Computed values

Task: estimate the DFT-r2SCAN result for PtPdNiTa (space group I$\bar{4}$m2).
Answer: R(450 nm) 57 %, R(550 nm) 56 %, R(633 nm) 53 % and R(650 nm) 52 %

Q: What does r2SCAN+rVV10 give for PbTe$_{3}$ (space group I4/mmm)?
A: The R(450 nm) is 80 %, the R(550 nm) is 77 %, the R(633 nm) is 68 % and the R(650 nm) is 66 %.

Q: What does DFT-r2SCAN give for InCuHf$_{4}$N$_{2}$ (space group P$\bar{6}$m2)?
A: The R(450 nm) is 50 %, the R(550 nm) is 47 %, the R(633 nm) is 54 % and the R(650 nm) is 55 %.

Q: What does DFT-r2SCAN give for Rh$_{5}$Mg$_{3}$B$_{2}$ (space group P4/mbm)?
A: The R(450 nm) is 49 %, the R(550 nm) is 50 %, the R(633 nm) is 52 % and the R(650 nm) is 53 %.

Task: estimate the DFT-r2SCAN result for CuPt$_{5}$Mn$_{2}$ (space group I4/mmm).
Answer: R(450 nm) 60 %, R(550 nm) 58 %, R(633 nm) 61 % and R(650 nm) 60 %

Task: estimate the DFT-r2SCAN result for Cu$_{4}$NaS$_{4}$ (space group P$\bar{3}$m1).
Answer: R(450 nm) 27 %, R(550 nm) 20 %, R(633 nm) 13 % and R(650 nm) 12 %

Q: What does DFT-r2SCAN give for Sn$_{4}$GaCa$_{2}$ (space group I4/mmm)?
A: The R(450 nm) is 70 %, the R(550 nm) is 75 %, the R(633 nm) is 78 % and the R(650 nm) is 78 %.

Q: What does r2SCAN+rVV10 give for La4ScTe5 (space group I4/mmm)?
A: The R(450 nm) is 21 %, the R(550 nm) is 17 %, the R(633 nm) is 18 % and the R(650 nm) is 19 %.

Q: What does DFT-r2SCAN give for Pd$_{3}$La$_{2}$Ge$_{3}$ (space group Pmmn)?
A: The R(450 nm) is 39 %, the R(550 nm) is 39 %, the R(633 nm) is 43 % and the R(650 nm) is 45 %.

Q: What does r2SCAN+rVV10 give for HfScTe$_{4}$ (space group P2/m)?
A: The R(450 nm) is 29 %, the R(550 nm) is 44 %, the R(633 nm) is 42 % and the R(650 nm) is 41 %.

Q: What does DFT-r2SCAN give for TlLu$_{3}$N (space group Pm$\bar{3}$m)?
A: The R(450 nm) is 47 %, the R(550 nm) is 51 %, the R(633 nm) is 55 % and the R(650 nm) is 55 %.

Q: What does DFT-r2SCAN give for Ga$_{4}$Ag$_{3}$ (space group C2/m)?
A: The R(450 nm) is 77 %, the R(550 nm) is 76 %, the R(633 nm) is 74 % and the R(650 nm) is 74 %.

Task: estimate the DFT-r2SCAN result for Mg9Cu2Al3Si7 (space group P-6).
Answer: R(450 nm) 59 %, R(550 nm) 53 %, R(633 nm) 51 % and R(650 nm) 51 %

Task: estimate the r2SCAN+rVV10 result for Ga2GePo (space group I-42d).
Answer: R(450 nm) 41 %, R(550 nm) 42 %, R(633 nm) 45 % and R(650 nm) 46 %

Task: estimate the DFT-r2SCAN result for CoNi (space group P-6m2).
Answer: R(450 nm) 68 %, R(550 nm) 73 %, R(633 nm) 66 % and R(650 nm) 65 %

Task: estimate the DFT-r2SCAN result for LaGaGe (space group P3m1).
Answer: R(450 nm) 47 %, R(550 nm) 47 %, R(633 nm) 47 % and R(650 nm) 47 %